Computed values

At the PET-OMAD-S+D3(BJ) (machine-learned potential) level, BiSbSe2Te (space group R3m) shows a volume of the conventional unit cell (hexagonal axes, 15 atoms) of 406.7 Å³ and a volume per atom of 27.11 Å³.
At the DFT (LDA) level, tetragonal NiPt2Fe (space group P4/mmm) shows a volume of the unit cell (Z = 1) of 51.36 Å³ and a volume per atom of 12.84 Å³.
At the mBEEF level, cubic Li2S shows a unit cell volume (12 atoms) of 177.8 Å³.
According to r2SCAN+D4, trigonal PoS2 (space group P-3m1) has a unit cell volume (3 atoms) of 79.32 Å³.